crystal, symmetry, method, excess of the least direct gap over the band gap by DD-r2SCANH [eV]
LiAlMo2O8, P-3m1, DD-r2SCANH with spin-orbit coupling, 0.11